Calculated properties

1. IrPdGe2 in P21/m: r2SCAN ε1 at 633 nm 7.3, optical dielectric constant (imaginary part, 633 nm) 15
2. Mg2CuGe2 in C2/m: r2SCAN unscreened Drude plasma frequency ħω_p 4.83 eV, minimum principal-axis bare plasma energy ħω_p,min 3.95 eV, lowest plasmon frequency 15.26 eV, opaque-surface solar absorptance α_sol 45 %, visible transmittance T_vis at a film thickness of 10 nm 18 %, width of the hyperbolic region 0.04 eV
3. K4ICl3 in Pm-3m: AM05 polycrystalline longitudinal sound velocity 3.284 km s⁻¹, polycrystalline shear wave velocity 1.874 km s⁻¹, Debye characteristic temperature from elastic data 187.3 K
4. amorphous silicon oxynitride (N/(N+O) = 0.76): r²SCAN+rVV10 (remark: a learned potential made the glass) harmonic phonon specific heat at 500 K 0.957 kJ/(kg K), harmonic phonon specific heat at 600 K 1.03 kJ/(kg K)
5. HgSe in P42/mnm: HSE06 calculated bandgap 0.00 eV; vs expt.: HgSe (F-43m): band gap = 0.0 eV (zero-gap material)
6. Al2BiP in I-42d, tetragonal, (110) surface: r²SCAN+rVV10 surface ionisation energy 5.13 eV
7. Cu3Au2Zn2 in C2/m: r2SCAN average Bader charge of Cu 0.08 e, average Bader charge of Au -0.46 e, average Bader charge of Zn 0.34 e
8. Ti2RhPd9 in P4/mmm, tetragonal: r2SCAN max. atomic-sphere spin moment ms 1.03 μB
9. La(OH)2I in P21/m: r2SCAN absolute value of the nuclear quadrupole coupling constant of iodine 223 MHz, frequency of the uppermost I NQR line 66.2 MHz
10. Ba2Pd6BSb in R-3m, rhombohedral: r2SCAN elastic stiffness C11 120 GPa, elastic stiffness C12 66.1 GPa, elastic stiffness C13 75.9 GPa, elastic stiffness C33 122 GPa, elastic stiffness C44 35.4 GPa, elastic stiffness C14 -5.8 GPa
11. a-Zn–Ge–Sn–O (18.1 at.% Zn, 11.4 at.% Ge, 9.8 at.% Sn and 60.6 at.% O): r²SCAN+rVV10 (remark: a learned potential made the glass; this method failed its lab check; its conductivities tend to be low) harmonic Allen-Feldman heat conductivity at room temperature 0.751 W/m·K, thermal diffusivity coefficient at room temperature 0.297 mm²/s
12. Cu5Au4 in I4/mmm: r2SCAN N(EF) with SOC 0.27 per eV per atom
13. Ca2Pd4CuGa3 in P-4m2, tetragonal: r2SCAN ε″ (interband, 0.5 eV) 91, ε″ (interband, 0.75 eV) 48, ε″ (interband, 1 eV) 37, ε″ (interband, 1.25 eV) 31, ε″ (interband, 1.5 eV) 20, ε″ (interband, 2 eV) 12
14. Ir2Pt in I4/mmm, tetragonal: r2SCAN elastic stiffness C11 564 GPa, elastic stiffness C12 201 GPa, elastic stiffness C13 242 GPa, elastic stiffness C33 490 GPa, elastic stiffness C44 175 GPa, elastic stiffness C66 149 GPa
15. Na4LiBr5 in C2/m, monoclinic: HSE06 calculated bandgap 5.58 eV
16. Au4AgGa in Cmmm, orthorhombic: r2SCAN density of states N(E) averaged over approximately EF ± 0.2 eV 0.265 states/eV per atom
17. Mg2Ni3Ga2 in R-3m, rhombohedral: r2SCAN ε1 at 633 nm -8.2, optical dielectric constant (imaginary part, 633 nm) 14
18. Ba2LaRuS6 in Fm-3m, cubic: HISS (remark: not the ground state) largest local spin magnetic moment μ_spin 2.098 μB
19. TiV2B in Cmcm: r2SCAN electric field gradient (EFG) Vzz at titanium nuclei 2.83 ×10²¹ V/m², quadrupole asymmetry parameter for titanium 0.86, absolute value of the nuclear quadrupole coupling constant of titanium 16.9 MHz, frequency of the uppermost Ti NQR line 3.33 MHz, electric field gradient (EFG) Vzz at vanadium nuclei -2.05 ×10²¹ V/m², quadrupole asymmetry parameter for vanadium 0.95
20. Co2NiPdN in P4/mmm: r2SCAN ε1 at 633 nm 0.89, optical dielectric constant (imaginary part, 633 nm) 20
21. KAgHfTe3 in P21/m, monoclinic, (100) surface: r2SCAN surface energy 0.29 J m⁻²
22. V3CrMn4 in P4/mmm, (001) surface, ending in Cr over Mn and, on the other side, ending in Mn over V, Mn, V, Mn and V: r2SCAN mean surface energy γ 1.95 J m⁻², isotropic part of the mean tensile surface stress 0.6 N/m
23. LaCu2InGe in P4/nmm, tetragonal: r2SCAN unscreened Drude plasma frequency ħω_p 4.96 eV, minimum principal-axis bare plasma energy ħω_p,min 4.46 eV, lowest plasmon frequency 13.18 eV, opaque-surface solar absorptance α_sol 44 %, visible transmittance T_vis at a film thickness of 10 nm 28 %, width of the hyperbolic region 0.00 eV
24. Y3Ge4(001)/InGaN2(100) [wurtzite (11-20)]: r²SCAN+rVV10 with HSE06 band edges (remark: this method failed a lab check: a barrier's change between two metals on one substrate) electron Schottky barrier -0.0471 eV, hole Schottky barrier 1.64 eV
25. Sc4IrZn3 in P4/mmm, tetragonal: PET-OMat-S (machine-learned potential) elastic stiffness constant C44 60.79 GPa, isotropic Poisson ratio (VRH) 0.292, polycrystalline longitudinal sound velocity 4.735 km s⁻¹, polycrystalline shear wave velocity 2.565 km s⁻¹, Debye characteristic temperature from elastic data 324.0 K
26. C6H6Br3N in P21/m, monoclinic: r²SCAN+rVV10 cV(298 K) 0.536 kJ/(kg K)
27. mixed-valence perovskite CsAuBr3: PBE enthalpy of formation -0.91 eV per atom
28. MgNi3Ge2 in P63/mmc: r2SCAN ⟨V_Bader⟩(Mg) 5.4 Å3, ⟨V_Bader⟩(Ni) 13.6 Å3, ⟨V_Bader⟩(Ge) 16.1 Å3
29. Ni2Zr3B2N3 in I4/mmm: r2SCAN volume 10.6 Å³/atom
30. largely disordered Be3Mg/a-Al2O3 interface, with 7 interfacial O atoms per nm²: r2SCAN (remark: a learned potential made the glass) work function of the separated electrode 3.490 eV
31. Ca3GaAl3 in C2/m: r2SCAN ε″ (interband, 0.5 eV) 44, ε″ (interband, 0.75 eV) 29, ε″ (interband, 1 eV) 25, ε″ (interband, 1.25 eV) 28, ε″ (interband, 1.5 eV) 24, ε″ (interband, 2 eV) 18
32. neodymium dioxycarbonate in Cmcm, orthorhombic: HSE06 (remark: 4f levels left out) calculated bandgap 5.54 eV